First-principles data

At the r2SCAN level, Ag3Au in P6_3/mmc shows a unit cell volume of 139.1 Å³, a number of formula units Z of 2 and a volume per atom of 17.38 Å³.

At the PBEsol level, HgPb2S2Te in Cm shows a unit cell volume of 340.1 Å³ and a number of atoms in the cell of 12.

According to vdW-DF3-opt2, AlCuMg2 in Amm2 has a cell volume (8 atoms) of 139.8 Å³.

According to r2SCAN, C2ErFe in Amm2 (remark: doubtful) has a conventional cell volume (Z = 2) of 96.44 Å³.